DFT results

Ti4W in P21/m; PET-MAD-S 1.6 (machine-learned potential); unit cell volume (10 atoms): 169.1 Å³
Hf₃WCN₃ in No. 38; DFT (r2SCAN); conventional cell volume: 182.8 Å³; number of atoms in the cell: 16
VCoSi in F-43m; DFT (r2SCAN); cell volume (12 atoms): 155.9 Å³
Mn (manganese metal) in #225; MEAM (force field); unit cell volume (4 atoms): 50.07 Å³
LaAg<sub>2</sub>Al<sub>10</sub> in #69; DFT (r2SCAN); cell volume V: 931.8 Å³; number of atoms in the cell: 52; volume per atom: 17.92 Å³
Sc<sub>2</sub>TeSe in #194; r²SCAN-L; unit cell volume: 180.3 Å³; number of formula units Z: 2
In<sub>2</sub>Ga<sub>2</sub>As<sub>3</sub>Sb in #156; DFT (r2SCAN); volume of the unit cell: 217.5 Å³; number of formula units Z: 1; volume per atom: 27.19 Å³
DyLuZn<sub>2</sub>Ga<sub>2</sub> in #156; DFT (r2SCAN); volume of the conventional unit cell (Z = 1): 115.3 Å³; volume per atom: 19.22 Å³
NbW<sub>2</sub> in #139; PET-MAD-S 1.6 (machine-learned potential); unit cell volume (Z = 2): 99.84 Å³; volume per atom: 16.64 Å³
C₁₀H₁₀AgN₃O₅ in P1̄, no. 2; r²SCAN+rVV10; volume of the conventional unit cell: 564.3 Å³; number of formula units Z: 2
Ba<sub>3</sub>O(CO<sub>4</sub>) in #140; DFT (r2SCAN); unit-cell volume: 554.8 Å³; number of atoms in the cell: 36
HgF<sub>2</sub> (mercury(II) fluoride) in #194; DFT (PBE); unit cell volume: 82.62 Å³; number of atoms in the cell: 6